Calculated properties

| Compound | Space group | Method | Result |
|---|---|---|---|
| Ag₉Ga₂Sn | No. 123 | r2SCAN | NN Ag–Ga separation 2.87 angstrom; NN Ag–Ag separation 2.88 angstrom; NN Ag–Sn separation 2.91 angstrom |
| Ti₆CoNi₂ | No. 38 | r2SCAN | NN Ti–Ni separation 2.29 angstrom; NN Ti–Co separation 2.45 angstrom |
| MnH₂Se₂O₈ | No. 14 | r²SCAN+U | NN H–O separation 0.99 angstrom; NN Se–O separation 1.61 angstrom; NN Mn–O separation 2.14 angstrom |
| K3FeO3 | C2/m | r²SCAN+U | NN Fe–O separation 1.85 angstrom; NN K–O separation 2.53 angstrom |
| Mg₃In₄Ga | No. 139 | r2SCAN | NN Mg–In separation 3.14 angstrom; NN In–Ga separation 3.16 angstrom |
| CaYbAt4 | P2/m | r²SCAN+rVV10 | NN Yb–At separation 3.21 angstrom; NN Ca–At separation 3.22 angstrom |
| K₂UOSe₃ | No. 71 | r²SCAN+rVV10 | NN U–O separation 2.07 angstrom; NN U–Se separation 2.63 angstrom; NN K–Se separation 3.29 angstrom |
| Co(BF₄)F | No. 15 | r²SCAN+U | NN B–F separation 1.40 angstrom; NN Co–F separation 1.92 angstrom |
| Sr3Pt4Ge4 | Immm | r2SCAN | NN Ge–Ge separation 2.47 angstrom; NN Pt–Ge separation 2.49 angstrom; NN Sr–Ge separation 3.27 angstrom; NN Sr–Pt separation 3.32 angstrom |
| Ti₄VMn₅ | No. 123 | r2SCAN | NN V–Mn separation 2.56 angstrom; NN Ti–Mn separation 2.58 angstrom |
| CsOsWO₆ | No. 74 | r2SCAN | NN Os–O separation 1.90 angstrom; NN W–O separation 1.90 angstrom; NN Cs–O separation 3.21 angstrom |
| TlBeCrS₃ | No. 63 | r2SCAN | NN Be–S separation 2.07 angstrom; NN Cr–S separation 2.43 angstrom; NN Tl–S separation 3.26 angstrom |
| La2Pt4InGa3 | P-4m2 | r2SCAN | NN Pt–Ga separation 2.48 angstrom; NN Pt–In separation 2.68 angstrom; NN La–Pt separation 3.31 angstrom |
| BiTiNbO₆ | No. 163 | r2SCAN | NN Ti–O separation 1.96 angstrom; NN Nb–O separation 1.99 angstrom; NN Bi–O separation 2.38 angstrom |
| CoRh₂ | No. 164 | r2SCAN | NN Co–Rh separation 2.56 angstrom |
| NiAs-type scandium monotelluride | No. 194 | r²SCAN+rVV10 | NN Sc–Te separation 2.94 angstrom |
| GeVSe₃ | No. 2 | r²SCAN+rVV10 | NN Ge–Ge separation 2.35 angstrom; NN Ge–Se separation 2.36 angstrom; NN V–Se separation 2.59 angstrom |
| Gd₂Cu(SO₄)₂(TeO₃)₂ | No. 2 | r2SCAN | NN S–O separation 1.46 angstrom; NN Te–O separation 1.89 angstrom; NN Cu–O separation 1.94 angstrom; NN Gd–O separation 2.31 angstrom |
| BaGaBi₃ | No. 31 | r²SCAN+rVV10 | NN Ga–Bi separation 2.79 angstrom; NN Ba–Bi separation 3.49 angstrom |
| La7PtBr12 | R-3 | r²SCAN+rVV10 | NN La–Pt separation 2.88 angstrom; NN La–Br separation 3.03 angstrom |
| Ta₆C₅ | No. 12 | r2SCAN | NN Ta–C separation 2.13 angstrom |
| Rb₅ErHfMo₆O₂₄ | No. 167 | r2SCAN | NN Mo–O separation 1.73 angstrom; NN Hf–O separation 2.07 angstrom; NN Er–O separation 2.22 angstrom; NN Rb–O separation 2.91 angstrom |
| La₃Ag₄Si₂ | No. 12 | r2SCAN | NN Ag–Si separation 2.58 angstrom; NN La–Ag separation 3.23 angstrom; NN La–Si separation 3.27 angstrom |
| Zn₃Ni₄Sb₂O₁₂ | No. 15 | r²SCAN+U | NN Zn–O separation 1.90 angstrom; NN Sb–O separation 1.96 angstrom; NN Ni–O separation 1.99 angstrom |